r2SCAN run on Ca3Cu2Zn2Sb4 (P-3m1) finished: cell volume = 267.4 Å³, number of formula units Z = 1
r2SCAN run on CeSnS4 (P4/mmm) finished: cell volume = 137.8 Å³, number of formula units Z = 1